DFT results

1. tetragonal ordered In0.25Ga0.75P0.5As0.5 (P-4m2): HSE06 hybrid DFT (remark: doubtful: it includes the strain energy of another functional's geometry) ΔE_f -0.43 eV atom⁻¹